First-principles data

| compound | space group | method | unit cell volume (16 atoms) [Å³] | volume per atom [Å³] |
|---|---|---|---|---|
| ordered Ga0.25Al0.75S | I-42m | MACE-MPA-0 (machine-learned potential) | 348.7 | 21.79 |